{"compound": "O16 P3 V1 Zn6", "space_group": "P1", "method": "r2SCAN", "a-axis lattice thermal conductivity at 300 K (r2SCAN, phonon BTE) [W/m·K]": 2.61, "κ_L along b at 300 K (r2SCAN, phonon BTE) [W/m·K]": 1.91, "phonon thermal conductivity along the c axis at 300 K from r2SCAN Boltzmann transport calculations [W/m·K]": 2.06, "r2SCAN BTE mean free path Λ_50 at 50% thermal conductivity accumulation at 300 K [nm]": 41.5, "isotope-pure κ_ph at T = 300 K, averaged over directions (BTE, r2SCAN) [W/m·K]": 2.18, "Γ_4ph/Γ_total of heat-carrying phonons at 300 K (r2SCAN, BTE) [%]": 23.5}
{"compound": "CaGa₄O₇ (calcium gallium oxide)", "space_group": "C2/c", "method": "r2SCAN", "a-axis lattice thermal conductivity at 300 K (r2SCAN, phonon BTE) [W/m·K]": 6.07, "κ_L along b at 300 K (r2SCAN, phonon BTE) [W/m·K]": 6.06, "phonon thermal conductivity along the c axis at 300 K from r2SCAN Boltzmann transport calculations [W/m·K]": 9.24, "r2SCAN BTE mean free path Λ_50 at 50% thermal conductivity accumulation at 300 K [nm]": 42.2, "isotope-pure κ_ph at T = 300 K, averaged over directions (BTE, r2SCAN) [W/m·K]": 7.27, "Γ_4ph/Γ_total of heat-carrying phonons at 300 K (r2SCAN, BTE) [%]": 8.6}
{"compound": "Ag1 Ga1 P4 Si1 Sn1", "space_group": "P4̄2c", "method": "r2SCAN", "a-axis lattice thermal conductivity at 300 K (r2SCAN, phonon BTE) [W/m·K]": 15.33, "κ_L along b at 300 K (r2SCAN, phonon BTE) [W/m·K]": 15.33, "phonon thermal conductivity along the c axis at 300 K from r2SCAN Boltzmann transport calculations [W/m·K]": 13.15, "r2SCAN BTE mean free path Λ_50 at 50% thermal conductivity accumulation at 300 K [nm]": 371.6, "isotope-pure κ_ph at T = 300 K, averaged over directions (BTE, r2SCAN) [W/m·K]": 14.90, "Γ_4ph/Γ_total of heat-carrying phonons at 300 K (r2SCAN, BTE) [%]": 8.9}
{"compound": "calcium metagermanate wollastonite", "method": "r2SCAN", "a-axis lattice thermal conductivity at 300 K (r2SCAN, phonon BTE) [W/m·K]": 2.87, "κ_L along b at 300 K (r2SCAN, phonon BTE) [W/m·K]": 2.73, "phonon thermal conductivity along the c axis at 300 K from r2SCAN Boltzmann transport calculations [W/m·K]": 2.31, "r2SCAN BTE mean free path Λ_50 at 50% thermal conductivity accumulation at 300 K [nm]": 39.0, "isotope-pure κ_ph at T = 300 K, averaged over directions (BTE, r2SCAN) [W/m·K]": 2.66, "Γ_4ph/Γ_total of heat-carrying phonons at 300 K (r2SCAN, BTE) [%]": 18.4}
{"compound": "As1 Bi2 In2 Na2 Sb5", "space_group": "Pm", "method": "r2SCAN", "a-axis lattice thermal conductivity at 300 K (r2SCAN, phonon BTE) [W/m·K]": 0.75, "κ_L along b at 300 K (r2SCAN, phonon BTE) [W/m·K]": 1.68, "phonon thermal conductivity along the c axis at 300 K from r2SCAN Boltzmann transport calculations [W/m·K]": 0.36, "r2SCAN BTE mean free path Λ_50 at 50% thermal conductivity accumulation at 300 K [nm]": 14.1, "isotope-pure κ_ph at T = 300 K, averaged over directions (BTE, r2SCAN) [W/m·K]": 0.94, "Γ_4ph/Γ_total of heat-carrying phonons at 300 K (r2SCAN, BTE) [%]": 15.5}